Simulation summary

1. GaSiO<sub>3</sub> [I4<sub>1</sub>/a, No. 88], carriers: electrons: HSE06 with spin-orbit coupling where it matters, at 300 K HSE06 electron DOS mass 1.93 m₀
2. In<sub>4</sub>GaN<sub>5</sub> [Cmc2<sub>1</sub>, No. 36]: HSE06 with spin-orbit coupling where it matters, at 300 K HSE06 electron DOS mass 0.10 m₀
3. MoOF3 [Cmcm]: HSE06 with spin-orbit coupling where it matters, at 300 K (remark: without spin-orbit coupling) HSE06 electron DOS mass 2.57 m₀